Q: What does r2SCAN+rVV10 give for YIn3Te4 [R-3m]?
A: The wavelength (dip in reflectance) is 720 nm and the reflectance (dip in reflectance) is 35 %.

Task: estimate the r²SCAN result for YRhZnSi<sub>2</sub> [I-4m2, tetragonal].
Answer: wavelength (dip in reflectance) 670 nm and reflectance (dip in reflectance) 45 %

Task: estimate the r²SCAN result for Ti<sub>4</sub>Rh<sub>7</sub>Ge<sub>6</sub> [Im-3m, cubic].
Answer: wavelength (dip in reflectance) 530 nm and reflectance (dip in reflectance) 52 %

Q: What does r²SCAN give for Mg<sub>2</sub>CuAg<sub>5</sub> [Pbam, orthorhombic]?
A: The wavelength (dip in reflectance) is 480 nm and the reflectance (dip in reflectance) is 48 %.